Simulation summary

orthorhombic Sr2Ta2O7(010) covered by L21 Co2FeAl(110) was studied in r2SCAN+rVV10, where its minimum interfacial distance equals 1.96 Å and its dipole-induced potential shift at the interface equals 1.61 eV. In2SnSe5 (P1) was studied in r2SCAN+rVV10, where its rigidity modulus equals 10.5 GPa, its Young's modulus E equals 26.5 GPa, its lateral contraction ratio ν equals 0.26, its D_calc equals 4.83 g/cm^3, its bulk modulus −V(∂P/∂V) equals 15.5 GPa and its A^U equals 2.6. Within rVV10, H (Pa-3) (remark: doubtful: two programs disagree under rVV10) is found to have a softest optical mode frequency at q = 0 (negative if unstable) of 99.18 cm^-1. Within r2SCAN+rVV10, P6/mmm LaCu2(0001) on Pnma Sb2S3(100) is found to have a minimum interfacial distance of 2.24 Å and a dipole-induced potential shift at the interface of -2.19 eV.